Simulation summary

| compound | space group | theory | remark | Pugh's ratio B/G | longitudinal sound velocity [km s⁻¹] | transverse sound velocity [km s⁻¹] | average sound velocity [km s⁻¹] | Debye temperature [K] | κ$_{ph}$,min [W/m·K] |
|---|---|---|---|---|---|---|---|---|---|
| Cr$_2$MoF$_8$ | C2/m | r2SCAN+U | metallic, and in good metals electrons carry most of the heat | 2.60 | 5.23 | 2.64 | 2.96 | 378 | 1.1 |
| YTa$_2$B$_6$ | P6/mmm | r²SCAN | metallic, and in good metals electrons carry most of the heat | 1.23 | 7.50 | 4.69 | 5.16 | 716 | 2.0 |